Calculated properties

formula  symmetry  system  functional  result
cubic ordered GaAs0.875P0.125  F-43m, cubic  neutral vacancy on the Ga sublattice (VGa), site 16e at 0.13 0.13 0.13, Ga-rich  r2SCAN  unrelaxed formation energy 4.03 eV
monoclinic Ag2B2SeS3  C2, monoclinic  neutral vacancy on the Ag sublattice (VAg), Ag-rich  r2SCAN  unrelaxed formation energy 0.69 eV
cubic Y3Sc2Al3O12  Ia-3d, cubic  neutral vacancy on the Al sublattice (VAl), Al-rich  r2SCAN  unrelaxed formation energy 13.54 eV; change of net moment 1 μB
chalcopyrite AgGaS2  I-42d  neutral Ga vacancy, Ga-rich  r2SCAN  unrelaxed formation energy 5.37 eV; change of net moment 1 μB
IrMoO6  P21/c  neutral O vacancy, site 4e at 0.18 0.21 0.47, O-rich  r2SCAN  unrelaxed formation energy 3.00 eV; change of net moment 2.2 μB
monoclinic PtP2O7  P21/c, monoclinic  neutral vacancy on the O sublattice (VO), site 4e at 0.28 0.6 0.6, O-rich  r2SCAN  unrelaxed formation energy 4.25 eV; change of net moment 0.0 μB
orthorhombic ThMoB4  Cmmm, orthorhombic  neutral vacancy on the Th sublattice (VTh), Th-rich  r2SCAN  unrelaxed formation energy 5.07 eV; change of net moment -1.6 μB
β-GaS  P63/mmc  neutral Ga vacancy, Ga-rich  r2SCAN+rVV10  unrelaxed formation energy 4.47 eV
orthorhombic CsAgNpS3  Cmcm, orthorhombic  neutral vacancy on the S sublattice (VS), site 4c at 0 0.95 0.25, S-rich  r2SCAN+rVV10  unrelaxed formation energy 3.19 eV; change of net moment 2 μB
Cu2In2O5  Pna21  neutral Cu vacancy, site 4a at 0.01 0.16 0, Cu-rich  r2SCAN  unrelaxed formation energy 3.80 eV; change of net moment 3 μB
orthorhombic Zr3CN2  Immm, orthorhombic  neutral vacancy on the N sublattice (VN), N-rich  r2SCAN  unrelaxed formation energy 3.89 eV; change of net moment 0.0 μB
tetragonal Sr2Nb5O9  P4/mmm, tetragonal  neutral vacancy on the Sr sublattice (VSr), Sr-rich  r2SCAN  unrelaxed formation energy 4.03 eV; change of net moment 0.0 μB
monoclinic Sr(SCN)2  C2/c, monoclinic  neutral vacancy on the S sublattice (VS), S-rich  r2SCAN  unrelaxed formation energy 1.57 eV; change of net moment 0.0 μB
tetragonal AgHg2AlS4  I-42m, tetragonal  neutral vacancy on the Ag sublattice (VAg), Ag-rich  r2SCAN  unrelaxed formation energy 1.38 eV
orthorhombic FeB  Cmcm, orthorhombic  neutral vacancy on the Fe sublattice (VFe), Fe-rich  r2SCAN  unrelaxed formation energy 1.97 eV; change of net moment -2.3 μB
cubic Li2CdPb  Fm-3m, cubic  neutral vacancy on the Li sublattice (VLi), Li-rich  r2SCAN  unrelaxed formation energy 1.07 eV